| formula | symmetry | functional | result |
|---|---|---|---|
| SrAs2O6 | P63/mcm | r2SCAN | cell volume V (Z = 2) 224.1 Å³ |
| L12 Pt$_{3}$Hf | No. 221 | LDA | cell volume V 61.83 Å³; number of formula units Z 1; volume per atom 15.46 Å³ |
| Zr$_{2}$HfMn$_{2}$S$_{8}$ | No. 12 | r2SCAN | cell volume V 561.8 Å³; number of atoms in the cell 26 |
| CoFe$_{6}$Ti$_{4}$Ge$_{6}$ | No. 229 | PBE | cell volume V (Z = 2) 454.2 Å³; volume per atom 13.36 Å³ |
| orthorhombic PdSi | - | PET-OMAD-S (machine-learned potential) | cell volume V (8 atoms) 116.2 Å³ |
| chalcopyrite MgSiP2 | I-42d | r2SCAN | cell volume V 332.4 Å³; number of atoms in the cell 16 |
| CdZn3S4 | P3m1 | PBEsol | cell volume V 164.3 Å³; number of formula units Z 1 |
| rock-salt VC | Fm-3m | PBEsol | cell volume V (8 atoms) 70.14 Å³; volume per atom 8.767 Å³ |